DFT (PBEsol) run on L12 Pt3In [Pm-3m] finished: volume of the conventional unit cell = 63.66 Å³, number of formula units Z = 1
r2SCAN meta-GGA run on Hg6SSe5 [P3m1] finished: volume of the conventional unit cell = 347.8 Å³, number of formula units Z = 1, volume per atom = 28.98 Å³
r²SCAN+rVV10 run on InGaSe2 [P-6m2] finished: volume of the conventional unit cell = 216.2 Å³, number of formula units Z = 2
r²SCAN+rVV10 run on Be2HCl3 [P-31m] finished: volume of the conventional unit cell = 220.3 Å³, number of atoms in the cell = 12, volume per atom = 18.36 Å³
DFT (PBE) run on Sn2SeTe [R-3m] finished: volume of the conventional unit cell (hexagonal axes) = 360.7 Å³, number of formula units Z = 3
r2SCAN meta-GGA run on TiV2W5 [I4/mmm] finished: volume of the conventional unit cell (Z = 2) = 242.1 Å³
DFT (PBEsol) run on TiC3O8 [Cmmm] finished: volume of the conventional unit cell (Z = 2) = 209.9 Å³
r2SCAN meta-GGA run on Ca6Au2P [P21/c] finished: volume of the conventional unit cell (Z = 2) = 563.8 Å³, volume per atom = 31.32 Å³
r2SCAN meta-GGA run on Ti3Hg2C2 [R-3m] finished: volume of the conventional unit cell (hexagonal axes, 21 atoms) = 302.0 Å³
r2SCAN meta-GGA run on CrOsO6 [P4/mbm] finished: volume of the conventional unit cell = 190.2 Å³, number of atoms in the cell = 16, volume per atom = 11.88 Å³
r2SCAN meta-GGA run on ReCoCu2AuGe [P31m] finished: volume of the conventional unit cell (Z = 12) = 994.3 Å³
N12 run on Co5Ga [Cmmm] finished: volume of the conventional unit cell = 129.8 Å³, number of formula units Z = 2, volume per atom = 10.81 Å³
PET-MAD-S 1.6 (machine-learned potential) run on In2AlN2Sb [Imm2] finished: volume of the conventional unit cell (12 atoms) = 226.1 Å³, volume per atom = 18.84 Å³
DFT (PBE) run on Ir2PdNiSi4 [Pm] finished: volume of the conventional unit cell (Z = 1) = 114.0 Å³
PET-MAD-S 1.6+D3(BJ) (machine-learned potential) run on V2O5 [P-1] finished: volume of the conventional unit cell (14 atoms) = 180.3 Å³
rev-vdW-DF2 run on Cs3Ag2Cl2Br3 [I4/mmm] finished: volume of the conventional unit cell (20 atoms) = 747.4 Å³, volume per atom = 37.37 Å³